Calculated properties

DFT (r2SCAN) predicts that Ta2PtBe2 [P4/mbm] has an atomic volume of 13.2 Å³ per atom.
DFT (PBEsol) predicts that VCrIr3Fe3 [P-6m2] (remark: doubtful) has an atomic volume of 12.2 Å³ per atom.